Calculated properties

At the r2SCAN meta-GGA level, SrSc$_2$MgAu$_4$ [R$\bar{3}$m] shows a bulk modulus of 59 GPa.
According to r2SCAN meta-GGA, Pd$_2$AuIn [P4/mmm] has a bulk modulus of 154 GPa.
According to EAM (force field), Pt$_5$Pd$_3$ [R$\bar{3}$m] has a bulk modulus of 278 GPa.
At the DFT (PBEsol) level, Sr$_2$AgAuNi$_2$Si$_4$ [C222] shows a bulk modulus of 100 GPa.
According to r²SCAN+rVV10, Sc2GeTe4 [P2/m] has a bulk modulus of 45 GPa.
According to r²SCAN+rVV10, VWSe$_2$S$_2$ [P$\bar{6}$m2] has a bulk modulus of 52 GPa.
According to r²SCAN+rVV10, GaTeSe$_2$ [Pm] has a bulk modulus of 23 GPa.
At the r²SCAN+rVV10 level, Co(C2H8N2)(C2O4) [P-1] shows a bulk modulus of 36 GPa.